According to rVV10, monoclinic C4H9NO4Se (space group Pc, No. 7) has a unit-cell volume (Z = 2) of 372.8 Å³ and a volume per atom of 9.810 Å³. At the GGA-PBEsol level, Ru4GeSi3 (space group R3) shows a unit-cell volume (hexagonal axes) of 316.8 Å³ and a number of formula units Z of 3. According to r2SCAN+rVV10, NaInS2 (space group R-3m) has a unit-cell volume (hexagonal axes) of 247.9 Å³ and a number of formula units Z of 3. At the MACE-MPA-0 (machine-learned potential) level, Nb2Ru (space group Fmmm) shows a unit-cell volume of 199.3 Å³, a number of formula units Z of 4 and a volume per atom of 16.61 Å³. At the r²SCAN level, AgBiP2S6 (space group P21) shows a unit-cell volume (Z = 2) of 450.4 Å³. At the r²SCAN level, BaNi2CoO6 (space group P312) shows a unit-cell volume (Z = 1) of 128.1 Å³ and a volume per atom of 12.81 Å³. According to PET-OMat-S (machine-learned potential), monoclinic ordered LiAl0.5Ga0.5I4 (space group C2, No. 5) has a unit-cell volume (24 atoms) of 1077 Å³. At the r²SCAN level, monoclinic NiPt3Si4 (space group Cm, No. 8) shows a unit-cell volume (32 atoms) of 457.7 Å³ and a volume per atom of 14.30 Å³. At the SevenNet-0+D3(BJ) (machine-learned potential) level, BaSnO3 (space group Pnma) shows a unit-cell volume of 374.4 Å³ and a number of formula units Z of 4. According to r²SCAN, rock-salt ScN (space group Fm-3m) has a unit-cell volume (8 atoms) of 91.78 Å³. According to GGA-PBEsol, tetragonal Al4Pd5Mg (space group P4/mmm, No. 123) has a unit-cell volume of 144.2 Å³ and a number of formula units Z of 1. According to r²SCAN, TlIn5S7 (space group P21/m) has a unit-cell volume (26 atoms) of 615.2 Å³ and a volume per atom of 23.66 Å³.